First-principles data

indium sulfide bromide (InSBr) (Pmmn) | HSE06 | formation energy -0.80 eV per atom
Nb$_{2}$CAs MAX phase | MS2 | formation energy -0.71 eV per atom
Na3ZrV2Se6 (C2/m) | r2SCAN | formation energy -1.34 eV per atom
Ba$_{3}$Ge$_{4}$S (I4/mcm) | r2SCAN | formation energy -1.11 eV per atom
KNaAl$_{2}$H$_{8}$ (R$\bar{3}$m) | r2SCAN | formation energy -0.23 eV per atom
Hf$_{2}$RuPdP$_{2}$ (P$\bar{4}$m2) | r2SCAN | formation energy -0.87 eV per atom
Pu$_{2}$TeI$_{2}$ (R$\bar{3}$m) | r2SCAN+rVV10 | formation energy -1.42 eV per atom
CaMgPd2Al2 (P-3m1) | r2SCAN | formation energy -0.68 eV per atom
AlMoO$_{4}$ (Cmmm) | r2SCAN+U | formation energy -2.55 eV per atom
BaSrAu$_{3}$Pb$_{4}$As (Pmm2) | r2SCAN+SOC | formation energy -0.45 eV per atom
BaMg$_{4}$Sn$_{2}$ (P4$_{2}$/mnm) | r2SCAN | formation energy -0.40 eV per atom
Ir3InB (Pm-3m) | r2SCAN | formation energy -0.13 eV per atom
Tm2S3 (Ia-3) | PBE | formation energy -2.09 eV per atom
Ba2AuSb (P4/mmm) | vdW-DF3-opt1 | formation energy -0.92 eV per atom
KSbSe$_{2}$ (P$\bar{1}$) | SCAN | formation energy -0.76 eV per atom
GaSb$_{4}$Te$_{7}$ (P$\bar{3}$m1) | r2SCAN+rVV10 | formation energy -0.14 eV per atom
Cs3Pm2AcTe6 (C2/m) | r2SCAN+rVV10 | formation energy -1.71 eV per atom
Zn$_{2}$WO$_{5}$ (P$\bar{1}$) | r2SCAN | formation energy -1.99 eV per atom
Ba$_{2}$CaPbSe$_{4}$ (P2/m) | HSE06 (remark: doubtful: it includes the strain energy of another functional's geometry) | formation energy -1.83 eV per atom
Tl2Si2O5 (R32) | r2SCAN | formation energy -2.25 eV per atom
Ta$_{4}$C$_{3}$ (P6$_{3}$/mmc) | r2SCAN | formation energy -0.68 eV per atom
Sc$_{2}$S (Pnma) | r2SCAN | formation energy -1.33 eV per atom
Ti$_{3}$CrB$_{4}$ (R$\bar{3}$m) | r2SCAN | formation energy -0.32 eV per atom
ZnGa2As2 (Pm) | r2SCAN+rVV10 | formation energy -0.27 eV per atom
Ti$_{6}$Ga$_{2}$C (Fm$\bar{3}$m) | PBEsol | formation energy -0.50 eV per atom
RhCu$_{2}$Al$_{4}$ (Cmmm) | rSCAN (remark: doubtful: it includes the strain energy of another functional's geometry) | formation energy -0.53 eV per atom
Ca$_{4}$Cd$_{3}$In (I4/mmm) | r2SCAN | formation energy -0.44 eV per atom
La$_{2}$P (Pnnm) | BLYP | formation energy -1.01 eV per atom
K$_{5}$La$_{4}$Si$_{4}$O$_{16}$F (I$\bar{4}$) | r2SCAN | formation energy -3.19 eV per atom
V$_{2}$O$_{3}$F$_{3}$ (P1) | r2SCAN+U | formation energy -2.65 eV per atom
Ca2UPuP4 (P2/m) | r2SCAN | formation energy -1.40 eV per atom
Sr8ON3 (P63mc) | r2SCAN+rVV10 | formation energy -0.95 eV per atom